DFT results

Within r²SCAN+rVV10, Ti$_{4}$Mn$_{4}$Co$_{4}$SnGe$_{3}$ (P$\bar{4}$3m, #215) is found to have a conventional cell volume of 197.1 Å³ and a number of formula units Z of 1.
Within r²SCAN, h-scandium nitride (P6$_{3}$/mmc, #194) is found to have a conventional cell volume of 53.57 Å³, a number of formula units Z of 2 and a volume per atom of 13.39 Å³.